First-principles data

| compound | space group | theory | result |
|---|---|---|---|
| tetragonal GeTi2 | I4/mcm | DFT-PBEsol | unit cell volume (12 atoms) 189.5 Å³ |
| Nb21S8 | I4/m | r²SCAN+rVV10 | unit cell volume 948.3 Å³; number of formula units Z 2; volume per atom 16.35 Å³ |
| cubic perovskite barium ruthenate | Pm-3m | CHGNet 0.3.0 (machine-learned potential) | volume of the conventional unit cell 66.93 Å³; number of formula units Z 1 |
| Au | Fm-3m | DFT-PBEsol | volume of the conventional unit cell 67.90 Å³; number of atoms in the cell 4 |
| Ta2Co3Ge | P63/mmc | DFT (r2SCAN) | volume of the conventional unit cell 155.3 Å³; number of formula units Z 2 |
| AsTeSe2 | P1 | hybrid DFT (HSE06) | unit cell volume (8 atoms) 352.4 Å³; volume per atom 44.05 Å³ |
| Li2MnCo3O8 | R3m | DFT-PBE | conventional cell volume (hexagonal axes, 42 atoms) 394.2 Å³ |
| blue gold (AuIn2) | - | SevenNet-0 (machine-learned potential) | conventional cell volume 299.4 Å³; number of formula units Z 4 |
| orthorhombic AgRe2 | Fmmm | DFT (r2SCAN) | volume of the conventional unit cell (Z = 4) 189.5 Å³ |
| spinel MgIn2O4 | Fd-3m | PBE+D3 | cell volume (56 atoms) 727.6 Å³ |
| 1T-vanadium diselenide | - | rVV10 | unit cell volume 62.45 Å³; number of atoms in the cell 3 |
| Zn5Ti4Ta2O18 | R-3 | r²SCANh | conventional cell volume (hexagonal axes) 923.1 Å³; number of formula units Z 3 |